DFT results

With PBEsol, we obtain for Zn4S2SeTe (Ama2, #40) (remark: doubtful: it relaxed to a cell whose proportions differ from the given one's by over 8%) an E_form of -0.62 eV per atom.
Calculations on MnVF4 (P21/c) with r2SCAN+U yield an E_form of -2.97 eV per atom.
With r2SCAN, we obtain for CaInGa2 (P4/mmm, #123) a ρλ along the worst axis of 10.1 ×10⁻¹⁶ Ω m².
Calculations on TaW (P-1, #2) with r2SCAN yield an atomic volume of 16.8 A^3/atom.